Simulation summary

DFT (r2SCAN) run on TaRh5Ga4 in P4/mmm finished: shear modulus = 94.6 GPa, Young's modulus = 249 GPa, Poisson ratio = 0.32, density = 11.6 g/cm³, hydrostatic bulk modulus = 224 GPa, universal anisotropy index = 0.07